InSbSe (space group Pm), at 600 K; r2SCAN+rVV10; heat-carrier mean free path (median) 16 nm; median v_g of heat-carrying phonons 1.3 km s⁻¹; κ-weighted median phonon relaxation time 12 ps
Sr₂Cu₂HfS₅ (space group C2/m), at 300 K; DFT (r2SCAN); heat-carrier mean free path (median) 12 nm; median v_g of heat-carrying phonons 2.1 km s⁻¹; κ-weighted median phonon relaxation time 6.1 ps
SmBi₂O₄Cl (space group P4/mmm), at 300 K; DFT (r2SCAN); heat-carrier mean free path (median) 28 nm; median v_g of heat-carrying phonons 2.2 km s⁻¹; κ-weighted median phonon relaxation time 14 ps
PtCrSbO₆ (space group P4₂nm), at 600 K; r2SCAN+U; heat-carrier mean free path (median) 47 nm; median v_g of heat-carrying phonons 3.6 km s⁻¹; κ-weighted median phonon relaxation time 11 ps
SrGeOS2 (space group P212121), at 600 K; DFT (r2SCAN); heat-carrier mean free path (median) 6.4 nm; median v_g of heat-carrying phonons 2.1 km s⁻¹; κ-weighted median phonon relaxation time 3.2 ps
ZnGaAlTe₄ (space group I-4), at 600 K; r2SCAN+rVV10; heat-carrier mean free path (median) 46 nm; median v_g of heat-carrying phonons 1.8 km s⁻¹; κ-weighted median phonon relaxation time 22 ps
LaCoSeO₆ (space group P312), at 600 K; r2SCAN+U; heat-carrier mean free path (median) 8.4 nm; median v_g of heat-carrying phonons 3.0 km s⁻¹; κ-weighted median phonon relaxation time 3.5 ps
Ba2CaIrO6 (space group Fm-3m), at 600 K; DFT (r2SCAN); heat-carrier mean free path (median) 2.4 nm; median v_g of heat-carrying phonons 2.5 km s⁻¹; κ-weighted median phonon relaxation time 1.5 ps
MgSn₂O₅ (space group Cmcm), at 300 K; DFT (r2SCAN); heat-carrier mean free path (median) 100 nm; median v_g of heat-carrying phonons 3.3 km s⁻¹; κ-weighted median phonon relaxation time 26 ps
ordered Ba₀.₇₅Sr₀.₂₅S (space group Cmmm), at 300 K; r2SCAN+rVV10; heat-carrier mean free path (median) 98 nm; median v_g of heat-carrying phonons 2.1 km s⁻¹; κ-weighted median phonon relaxation time 34 ps
LiMnPO₄ (LMP) (space group Cmcm), at 300 K; r2SCAN+U; heat-carrier mean free path (median) 19 nm; median v_g of heat-carrying phonons 3.4 km s⁻¹; κ-weighted median phonon relaxation time 5.1 ps
Cs₃Sr₂USe₆ (space group C2/m), at 300 K; r2SCAN+rVV10; heat-carrier mean free path (median) 24 nm; median v_g of heat-carrying phonons 1.6 km s⁻¹; κ-weighted median phonon relaxation time 13 ps
ZnS (zinc sulphide) (space group P3m1), at 300 K; DFT (r2SCAN); heat-carrier mean free path (median) 260 nm; median v_g of heat-carrying phonons 2.5 km s⁻¹; κ-weighted median phonon relaxation time 94 ps
ScAlSe3 (space group Pnma), at 600 K; r2SCAN+rVV10; heat-carrier mean free path (median) 33 nm; median v_g of heat-carrying phonons 2.0 km s⁻¹; κ-weighted median phonon relaxation time 16 ps
Cu₂ZnSiSe₃S (space group Cm), at 300 K; DFT (r2SCAN); heat-carrier mean free path (median) 160 nm; median v_g of heat-carrying phonons 2.5 km s⁻¹; κ-weighted median phonon relaxation time 56 ps
CaMgSnO4 (space group Imma), at 600 K; DFT (r2SCAN); heat-carrier mean free path (median) 15 nm; median v_g of heat-carrying phonons 3.4 km s⁻¹; κ-weighted median phonon relaxation time 4.1 ps